First-principles data

SevenNet-0 (machine-learned potential) run on Ba2TiNbO6 (P4/mmm) finished: arithmetic mean of the Voigt and Reuss shear moduli = 81.03 GPa, E_VRH = 207.0 GPa, single-crystal elastic constant C11 = 261.4 GPa, single-crystal elastic constant C12 = 95.49 GPa, single-crystal elastic constant C13 = 103.6 GPa, single-crystal elastic constant C33 = 268.3 GPa
PET-OMAD-S (machine-learned potential) run on chalcopyrite silver aluminum disulfide (I-42d, tetragonal) finished: arithmetic mean of the Voigt and Reuss shear moduli = 18.53 GPa, E_VRH = 51.17 GPa, single-crystal elastic constant C11 = 90.09 GPa, single-crystal elastic constant C12 = 65.94 GPa, single-crystal elastic constant C13 = 61.65 GPa, single-crystal elastic constant C33 = 84.57 GPa
MACE-MPA-0 (machine-learned potential) run on ScPtSb (F-43m, cubic), with the lattice vectors of ScNiSb finished: arithmetic mean of the Voigt and Reuss shear moduli = 63.81 GPa, E_VRH = 175.3 GPa, single-crystal elastic constant C11 = 308.0 GPa, single-crystal elastic constant C12 = 192.3 GPa, single-crystal elastic constant C44 = 68.14 GPa, polycrystalline Poisson's ratio ν (Hill average) = 0.373
PET-OMAD-S (machine-learned potential) run on ordered Sc0.6In0.4N (Immm, orthorhombic) finished: arithmetic mean of the Voigt and Reuss shear moduli = 113.6 GPa, E_VRH = 283.9 GPa, polycrystalline Poisson's ratio ν (Hill average) = 0.249, speed of sound (longitudinal, polycrystalline) = 7.433 km/s, polycrystalline shear wave velocity = 4.294 km/s, Debye temperature from elastic constants = 624.9 K